HSE06 + SOC predicts that holes in Ca2TiSnSi2O10 (P-1) has a maximum power factor divided by relaxation time at 300 K of 16 ×10¹⁰ W/(m K² s), a maximum power factor divided by relaxation time at 600 K of 20 ×10¹⁰ W/(m K² s) and a maximum power factor divided by relaxation time at 900 K of 22 ×10¹⁰ W/(m K² s).